NiSi (nickel monosilicide) (No. 141) by DFT-r2SCAN → ρλ figure of merit for basal-plane transport 7.837 10⁻¹⁶ Ω m², out-of-plane (c-axis) ρλ product 10.55 10⁻¹⁶ Ω m²